| compound | symmetry | method | result |
|---|---|---|---|
| Sn2BeMgAs4 | I-4, tetragonal | PBEsol | cell volume 393.2 Å³; number of atoms in the cell 16 |
| Hg2SiSe4 | I-42m | HSE06 | unit-cell volume (14 atoms) 395.6 Å³; volume per atom 28.26 Å³ |
| Hg2MgTe3 | I-4m2, tetragonal | r2SCAN | unit cell volume 419.1 Å³; number of formula units Z 2; volume per atom 34.92 Å³ |
| InTlYRbI6 | R3, rhombohedral | HSE06 | conventional cell volume (hexagonal axes, 30 atoms) 1487 Å³ |
| Ni6Pt2CoFe3V4 | C2, monoclinic | MACE-MPA-0 (machine-learned potential) | volume of the conventional unit cell 391.8 Å³; number of atoms in the cell 32; volume per atom 12.25 Å³ |
| AgAl3O5 | P21/c | r2SCAN | volume of the conventional unit cell 720.7 Å³; number of formula units Z 8 |
| CuSrC | P-1, triclinic | r2SCAN | cell volume 475.5 Å³; number of formula units Z 9 |
| Tb2Hf2O7 | Fd-3m | r2SCAN | cell volume V 1149 Å³; number of formula units Z 8 |